DFT results

## Ni2Ti3V(PO4)6 (space group P1)
r2SCAN+U results
log moment slope with log volume: 0.04
hydrostatic bulk modulus: 143 GPa

## Mg2CoRuGe2 (space group Ibam)
DFT-r2SCAN results
field gradient Vzz (Mg): -1.13 ×10²¹ V/m²
field gradient's asymmetry (Mg): 0.14
quadrupole coupling size (Mg): 5.46 MHz
highest NQR line (Mg): 1.63 MHz
field gradient Vzz (Co): 2.42 ×10²¹ V/m²
field gradient's asymmetry (Co): 0.09